| compound | space group | system | method | remark | result |
|---|---|---|---|---|---|
| ordered ZnTe$_{0.25}$Se$_{0.75}$ | P$\bar{4}$3m, cubic | antisite tellurium on the zinc sublattice ($\mathrm{Te_{Zn}}$) | DD-RSH-CAM | - | zero phonon line (electron capture at charge +1) 1.68 eV; relaxation energy (electron capture at charge +1) 0.50 eV; mean phonon energy (electron capture at charge +1) 19 meV; lower bound on the Huang Rhys factor (electron capture at charge +1) 26.0; classical barrier to nonradiative capture (electron capture at charge +1) 0.69 eV; emission peak if radiative (electron capture at charge +1) 1.18 eV |
| Sr$_{2}$V$_{2}$O$_{7}$ | C2/m, monoclinic | substitutional chlorine impurity at the oxygen site ($\mathrm{Cl_{O}}$), 2c (0, 0, 0.5) | r²SCAN with HSE06 band edges | further charges may be stable | zero phonon line (hole capture at charge 0) 3.61 eV; relaxation energy (hole capture at charge 0) 0.87 eV; mean phonon energy (hole capture at charge 0) 83 meV; lower bound on the Huang Rhys factor (hole capture at charge 0) 10.5; classical barrier to nonradiative capture (hole capture at charge 0) 2.14 eV; emission peak if radiative (hole capture at charge 0) 2.74 eV |
| KTbS$_{2}$ | R$\bar{3}$m, rhombohedral | terbium vacancy ($\mathrm{V_{Tb}}$) | r²SCAN+rVV10 with HSE06 band edges | further charges may be stable | zero phonon line (electron capture at charge -2) 1.58 eV; relaxation energy (electron capture at charge -2) 0.59 eV; mean phonon energy (electron capture at charge -2) 23 meV; lower bound on the Huang Rhys factor (electron capture at charge -2) 25.5; classical barrier to nonradiative capture (electron capture at charge -2) 0.42 eV; emission peak if radiative (electron capture at charge -2) 0.99 eV |
| K$_{6}$Na$_{3}$GaSb$_{4}$ | P6$_{3}$/mmc, hexagonal | substitutional manganese impurity at the gallium site ($\mathrm{Mn_{Ga}}$) | r²SCAN+rVV10 with HSE06 band edges | - | zero phonon line (hole capture at charge -1) 0.87 eV; relaxation energy (hole capture at charge -1) 0.28 eV; mean phonon energy (hole capture at charge -1) 17 meV; lower bound on the Huang Rhys factor (hole capture at charge -1) 16.5; classical barrier to nonradiative capture (hole capture at charge -1) 0.32 eV; emission peak if radiative (hole capture at charge -1) 0.59 eV |
| Sr$_{3}$P$_{6}$O$_{6}$N$_{8}$ | P$\bar{3}$, trigonal | substitutional sulfur impurity at the nitrogen site ($\mathrm{S_{N}}$), on the 6g position, fractional coordinates 0.03, 0.33, 0.39 | r²SCAN with HSE06 band edges | further charges may be stable | zero phonon line (hole capture at charge -1) 3.61 eV; relaxation energy (hole capture at charge -1) 1.45 eV; mean phonon energy (hole capture at charge -1) 64 meV; lower bound on the Huang Rhys factor (hole capture at charge -1) 22.5; classical barrier to nonradiative capture (hole capture at charge -1) 0.80 eV; emission peak if radiative (hole capture at charge -1) 2.16 eV |
| B1 MgO | - | substitutional titanium impurity at the magnesium site ($\mathrm{Ti_{Mg}}$) | r²SCAN with HSE06 band edges | - | zero phonon line (hole capture at charge +1) 3.40 eV; relaxation energy (hole capture at charge +1) 1.22 eV; mean phonon energy (hole capture at charge +1) 75 meV; lower bound on the Huang Rhys factor (hole capture at charge +1) 16.2; emission peak if radiative (hole capture at charge +1) 2.18 eV |
| Ti$_{3}$GeO$_{8}$ | C222, orthorhombic | germanium vacancy ($\mathrm{V_{Ge}}$) | r²SCAN with HSE06 band edges | further charges may be stable | zero phonon line (electron capture at charge 0) 2.08 eV; relaxation energy (electron capture at charge 0) 1.39 eV; mean phonon energy (electron capture at charge 0) 103 meV; classical barrier to nonradiative capture (electron capture at charge 0) 0.08 eV |
| PdGeSeS$_{2}$ | C2/m, monoclinic | sulfur vacancy ($\mathrm{V_{S}}$), 4i Wyckoff site with reduced coordinates (0.13, 0, 0.96) | r²SCAN+rVV10 with HSE06 band edges | - | zero phonon line (hole capture at charge -1) 1.29 eV; relaxation energy (hole capture at charge -1) 0.24 eV; mean phonon energy (hole capture at charge -1) 27 meV; lower bound on the Huang Rhys factor (hole capture at charge -1) 8.9; classical barrier to nonradiative capture (hole capture at charge -1) 1.19 eV; emission peak if radiative (hole capture at charge -1) 1.06 eV |
| double perovskite Sr$_{2}$NdTaO$_{6}$ | - | antisite tantalum on the neodymium sublattice ($\mathrm{Ta_{Nd}}$) | r²SCAN with HSE06 band edges | - | zero phonon line (hole capture at charge +1) 4.46 eV; relaxation energy (hole capture at charge +1) 1.13 eV; mean phonon energy (hole capture at charge +1) 73 meV; lower bound on the Huang Rhys factor (hole capture at charge +1) 15.5; classical barrier to nonradiative capture (hole capture at charge +1) 2.46 eV; emission peak if radiative (hole capture at charge +1) 3.33 eV |
| RbSb2 | C2/m | interstitial H | r²SCAN+rVV10 with HSE06 band edges | - | zero phonon line (electron capture at charge 0) 0.59 eV; relaxation energy (electron capture at charge 0) 0.49 eV |
| wolframite-type GaTaO$_{4}$ | P2/c, monoclinic | substitutional nitrogen impurity at the oxygen site ($\mathrm{N_{O}}$), on the 4g position, fractional coordinates 0.27, 0.39, 0.42 | r²SCAN with HSE06 band edges | - | zero phonon line (electron capture at charge 0) 2.84 eV; relaxation energy (electron capture at charge 0) 1.31 eV; mean phonon energy (electron capture at charge 0) 58 meV; lower bound on the Huang Rhys factor (electron capture at charge 0) 22.5; classical barrier to nonradiative capture (electron capture at charge 0) 0.45 eV; emission peak if radiative (electron capture at charge 0) 1.53 eV |
| A-La$_{2}$O$_{3}$ | - | substitutional titanium impurity at the lanthanum site ($\mathrm{Ti_{La}}$) | r²SCAN with HSE06 band edges | - | zero phonon line (hole capture at charge 0) 4.24 eV; relaxation energy (hole capture at charge 0) 1.28 eV; mean phonon energy (hole capture at charge 0) 67 meV; lower bound on the Huang Rhys factor (hole capture at charge 0) 19.1; classical barrier to nonradiative capture (hole capture at charge 0) 1.72 eV; emission peak if radiative (hole capture at charge 0) 2.96 eV |
| low-temperature Ag$_{7}$PS$_{6}$ argyrodite | - | sulfur self-interstitial ($\mathrm{S_{i}}$) | r²SCAN with HSE06 band edges | further charges may be stable | zero phonon line (electron capture at charge +1) 1.14 eV; relaxation energy (electron capture at charge +1) 0.43 eV; mean phonon energy (electron capture at charge +1) 15 meV; classical barrier to nonradiative capture (electron capture at charge +1) 0.29 eV; emission peak if radiative (electron capture at charge +1) 0.70 eV; emission width at 300 K (electron capture at charge +1) 0.36 eV |
| NH$_{4}$ScAs$_{2}$O$_{7}$ | P2$_{1}$/c, monoclinic | substitutional magnesium impurity at the scandium site ($\mathrm{Mg_{Sc}}$) | r²SCAN with HSE06 band edges | further charges may be stable; The perfect crystal gains by a distortion that a defect or a carrier set off in another calculation, so it is probably unstable at 0 K, and these numbers are for the undistorted form | zero phonon line (electron capture at charge 0) 4.17 eV; relaxation energy (electron capture at charge 0) 1.37 eV; mean phonon energy (electron capture at charge 0) 75 meV; lower bound on the Huang Rhys factor (electron capture at charge 0) 18.4; classical barrier to nonradiative capture (electron capture at charge 0) 1.43 eV; emission peak if radiative (electron capture at charge 0) 2.80 eV |
| Li8TaNb7O24 | R3 | interstitial H | r²SCAN with HSE06 band edges | - | zero phonon line (hole capture at charge 0) 4.31 eV; relaxation energy (hole capture at charge 0) 0.74 eV; mean phonon energy (hole capture at charge 0) 88 meV; lower bound on the Huang Rhys factor (hole capture at charge 0) 8.4; classical barrier to nonradiative capture (hole capture at charge 0) 4.27 eV; emission peak if radiative (hole capture at charge 0) 3.56 eV |
| hexagonal Rb2ThF6 | P-62m | Va_F defect, site 3g at 0.67 0 0.5 | r²SCAN with HSE06 band edges | further charges may be stable | zero phonon line (hole capture at charge 0) 7.14 eV; relaxation energy (hole capture at charge 0) 1.35 eV; mean phonon energy (hole capture at charge 0) 35 meV; lower bound on the Huang Rhys factor (hole capture at charge 0) 38.1; classical barrier to nonradiative capture (hole capture at charge 0) 6.17 eV; emission peak if radiative (hole capture at charge 0) 5.78 eV |